Simulation summary

When a germanium–vacancy defect pair (Ge_Ga–V_Ga) in beta-Ga2O3 in C2/m is calculated with r²SCAN (remark: v_Ga can rearrange into a lower defect), the association energy for Ge_Ga^+ + V_Ga^- ⇌ (Ge_Ga–V_Ga)^0 (isolated defects minus complex) is 0.70 eV and the association energy for Ge_Ga^+ + V_Ga^3- ⇌ (Ge_Ga–V_Ga)^2- (isolated defects minus complex) is 1.73 eV.

We ran r²SCAN on a zirconium–hydrogen defect pair (Zr_Al–H_i) in alpha-Al2O3 and found that its association energy for Zr_Al^+ + H_i^+ ⇌ (Zr_Al–H_i)^2+ (isolated defects minus complex) is -0.29 eV, its association energy for Zr_Al^+ + H_i^- ⇌ (Zr_Al–H_i)^0 (isolated defects minus complex) is 2.26 eV, its association energy for Zr_Al^0 + H_i^- ⇌ (Zr_Al–H_i)^- (isolated defects minus complex) is 1.42 eV and its association energy for Zr_Al^- + H_i^- ⇌ (Zr_Al–H_i)^2- (isolated defects minus complex) is 0.78 eV.